{"compound": "ThNiF6", "space_group": "Fm-3m, cubic", "method": "r2SCAN+U", "mean Bader basin volume (Ni) [Å³]": 8.8, "mean Bader basin volume (Th) [Å³]": 18.8, "mean Bader basin volume (F) [Å³]": 17.0}